First-principles data

C12H4F4I2N2 (P-1) | r2SCAN+rVV10 | mean Bader effective charge Q$_B$ of C 0.36 e | mean Bader effective charge Q$_B$ of H 0.10 e | mean Bader effective charge Q$_B$ of N -1.28 e | mean Bader effective charge Q$_B$ of I 0.29 e | mean Bader effective charge Q$_B$ of F -0.68 e
monoclinic Ca$_2$LaCu$_4$Ga$_2$ (C2/m, no. 12) | r²SCAN | mean Bader effective charge Q$_B$ of Ca 1.32 e | mean Bader effective charge Q$_B$ of La 1.38 e | mean Bader effective charge Q$_B$ of Cu -0.68 e | mean Bader effective charge Q$_B$ of Ga -0.64 e
monoclinic Ca$_4$PtN (C2/c, no. 15) | r²SCAN | mean Bader effective charge Q$_B$ of Ca 1.24 e | mean Bader effective charge Q$_B$ of Pt -2.83 e | mean Bader effective charge Q$_B$ of N -2.11 e
monoclinic Cm$_2$Br$_5$ (P2$_1$/m, no. 11) | r2SCAN+rVV10 | average Bader charge of Cm 1.68 e | mean Bader effective charge Q$_B$ of Br -0.67 e
monoclinic Hf$_2$NbC$_2$ (C2/c, no. 15) | r²SCAN | mean Bader effective charge Q$_B$ of Hf 1.56 e | mean Bader effective charge Q$_B$ of Nb 1.19 e | mean Bader effective charge Q$_B$ of C -2.15 e
monoclinic CdSnAsP (Cc, no. 9) | r2SCAN+rVV10 | mean Bader effective charge Q$_B$ of Cd 0.60 e | mean Bader effective charge Q$_B$ of Sn 0.95 e | mean Bader effective charge Q$_B$ of As -0.71 e | mean Bader effective charge Q$_B$ of P -0.84 e
rhombohedral Mg$_3$IrO$_6$ (R$\bar{3}$, no. 148) | r²SCAN | mean Bader effective charge Q$_B$ of Mg 1.77 e | mean Bader effective charge Q$_B$ of Ir 2.32 e | mean Bader effective charge Q$_B$ of O -1.27 e
Rb2Sc2NpS6 (C2/m) | r2SCAN+rVV10 | mean Bader effective charge Q$_B$ of Rb 0.82 e | mean Bader effective charge Q$_B$ of Sc 1.88 e | mean Bader effective charge Q$_B$ of Np 2.04 e | mean Bader effective charge Q$_B$ of S -1.24 e
(H3O)2HfF6 (C2/c) | r2SCAN+rVV10 | mean Bader effective charge Q$_B$ of Hf 2.92 e | mean Bader effective charge Q$_B$ of O -1.27 e | mean Bader effective charge Q$_B$ of H 0.70 e | mean Bader effective charge Q$_B$ of F -0.76 e
tetragonal Sc$_3$Ir$_2$Pt (P4/mmm, no. 123) | r²SCAN | mean Bader effective charge Q$_B$ of Sc 1.65 e | mean Bader effective charge Q$_B$ of Ir -1.69 e | mean Bader effective charge Q$_B$ of Pt -1.56 e
vacancy-ordered double perovskite Rb$_2$TiBr$_6$ | r2SCAN+rVV10 | mean Bader effective charge Q$_B$ of Rb 0.87 e | mean Bader effective charge Q$_B$ of Ti 1.95 e | mean Bader effective charge Q$_B$ of Br -0.61 e
Heusler Cu$_2$MnSn | r²SCAN | mean Bader effective charge Q$_B$ of Cu -0.33 e | mean Bader effective charge Q$_B$ of Mn 0.67 e | mean Bader effective charge Q$_B$ of Sn -0.01 e